First-principles data

Rb2CuMnCl6 in No. 166 by r2SCAN+U+rVV10 → cell volume per atom 23.7 Å³ per atom